Simulation summary

monoclinic Ga<sub>15</sub>FeSi<sub>8</sub>Te<sub>8</sub> (C2)
functional: r2SCAN+rVV10
conventional cell volume (64 atoms): 1614 Å³

orthorhombic Be<sub>4</sub>AgSc (Cmmm)
functional: r2SCAN meta-GGA
conventional cell volume (12 atoms): 144.1 Å³

orthorhombic SnZrHf<sub>2</sub>O<sub>8</sub> (Pmm2)
functional: SevenNet-0 (machine-learned potential)
conventional cell volume (12 atoms): 139.4 Å³
volume per atom: 11.61 Å³

tetragonal Au<sub>4</sub>Ba<sub>2</sub>Ge<sub>3</sub>Sb (P-4m2)
functional: r2SCAN meta-GGA
conventional cell volume: 238.1 Å³
number of atoms in the cell: 10

hexagonal Pd<sub>2</sub>Os<sub>7</sub>Li (P-6m2)
functional: DFT (PBE)
conventional cell volume: 143.7 Å³
number of formula units Z: 1

La2Fe2MnRhSi4 (C222)
functional: DFT (PBEsol)
conventional cell volume (Z = 2): 324.9 Å³
volume per atom: 16.25 Å³

hexagonal Ag<sub>2</sub>Ba (P6/mmm)
functional: PET-MAD-S 1.6 (machine-learned potential)
conventional cell volume (3 atoms): 88.22 Å³

tetragonal Rh<sub>8</sub>Cr (I4/mmm)
functional: r2SCAN meta-GGA
conventional cell volume (18 atoms): 243.0 Å³

tetragonal CuSr<sub>2</sub>O<sub>2</sub>ClI (I4mm)
functional: PET-OMat-S (machine-learned potential)
conventional cell volume (Z = 2): 300.1 Å³

VNi2Si3 (P-4m2)
functional: r2SCAN meta-GGA
conventional cell volume (6 atoms): 79.24 Å³

Lu2SnO4 (C2/c)
functional: r2SCAN+rVV10
conventional cell volume: 850.1 Å³
number of formula units Z: 8

cubic Y<sub>2</sub>Si<sub>2</sub>O<sub>7</sub> (Fd-3m)
functional: r2SCAN meta-GGA
conventional cell volume (88 atoms): 889.6 Å³
volume per atom: 10.11 Å³

monoclinic Al<sub>2</sub>Ga<sub>2</sub>N<sub>3</sub>Sb (Cm)
functional: SOGGA
conventional cell volume (Z = 2): 240.1 Å³
volume per atom: 15.01 Å³

orthorhombic Rb<sub>2</sub>O<sub>3</sub>H (Fmmm)
functional: r2SCAN meta-GGA
conventional cell volume: 823.7 Å³
number of formula units Z: 8

orthorhombic Mo<sub>5</sub>Al (Cmmm)
functional: r2SCAN+SOC
conventional cell volume (12 atoms): 185.6 Å³

tetragonal RuHf<sub>3</sub>Ba<sub>4</sub>O<sub>12</sub> (P4/mmm)
functional: r2SCAN meta-GGA
conventional cell volume: 281.7 Å³
number of formula units Z: 1

orthorhombic PtSr<sub>2</sub>Ge<sub>3</sub> (Pmm2)
functional: r2SCAN meta-GGA
conventional cell volume (Z = 1): 148.5 Å³

monoclinic Cs<sub>3</sub>GeSb<sub>3</sub> (Cm)
functional: MACE-MPA-0 (machine-learned potential)
conventional cell volume: 609.4 Å³
number of atoms in the cell: 14

orthorhombic RbCsP<sub>3</sub> (Fmmm)
functional: r2SCAN meta-GGA
conventional cell volume: 1376 Å³
number of formula units Z: 8

bcc Ta
functional: r2SCAN meta-GGA
conventional cell volume: 36.10 Å³
number of atoms in the cell: 2
volume per atom: 18.05 Å³

hexagonal Ca<sub>3</sub>Ag<sub>3</sub>P<sub>2</sub>Bi (P-6)
functional: PET-OMat-S (machine-learned potential)
conventional cell volume (9 atoms): 202.6 Å³

triclinic KYNa<sub>2</sub>I<sub>5</sub>Br (P1)
functional: r2SCAN meta-GGA
conventional cell volume: 413.0 Å³
number of formula units Z: 1
volume per atom: 41.30 Å³

orthorhombic NiTa<sub>2</sub> (Fmmm)
functional: vdW-DF3-opt1
conventional cell volume: 182.4 Å³
number of formula units Z: 4

monoclinic SnLi<sub>4</sub>SiS<sub>6</sub> (Cm)
functional: r2SCAN meta-GGA
conventional cell volume: 496.5 Å³
number of formula units Z: 2
volume per atom: 20.69 Å³